At the r2SCAN level, Na2Cr2VSe6 (C2/m) shows a m(Cr) of 2.92 μB and a m(V) of 1.55 μB.
At the r2SCAN level, Sc4In (I4/m) shows a m(Sc) of 0.43 μB and a m(In) of -0.04 μB.